HSE06 predicts that Br4 Li1 Sb1 [P2/m] has a calculated band gap of 2.42 eV.

PBEsol gives F7 In1 Sc2 [Cmmm] a calculated band gap of 3.43 eV.